Calculated properties

Ni8Li3ZnGe4 (space group I4/mmm) | GAM (remark: doubtful: it relaxed to a cell whose proportions differ from the given one's by over 8%) | cell volume 381.3 Å³ | number of atoms in the cell 32
PrAuSn (space group P63/mmc) | DFT (r2SCAN) | unit cell volume (6 atoms) 156.1 Å³